Simulation summary

| crystal | theory | shortest interfacial contact distance [angstrom] | interface dipole potential [eV] |
|---|---|---|---|
| hexagonal Hf5Si3 (10-10) on tetragonal Cu2HgGeS4 (001) | r²SCAN+rVV10 | 2.28 | -1.28 |